Calculations on selenium replacing arsenic (Se_As) in As2 B1 K3 [C2/c, #15] (Δμ at the growth limit of lowest defect ΔHf) with r2SCAN+rVV10 with HSE06 band edges (remark: further charges may be stable) yield a formation energy with Fermi level at valence band top (charge +1) of 0.85 eV and a formation energy with Fermi level at valence band top (charge -1) of 4.28 eV. With r2SCAN+rVV10, we obtain for amorphous As37Ge31S32 (remark: a learned potential made the glass) a density of 4.01 g/cm³.